First-principles data

BeZnSe2 (P-4m2) by PBEsol on HSE06 bands+SOC (remark: doubtful) -> hole mobility perpendicular to the c axis at 300 K 137.7 cm²/Vs, μ<sub>h</sub> (∥ c, 300 K) 103.7 cm²/Vs, μ<sub>h</sub> along the stress axis at 300 K 103.7 cm²/Vs, mean transverse hole mobility μ<sub>h</sub> (⊥ loading axis, T = 300 K) 137.7 cm²/Vs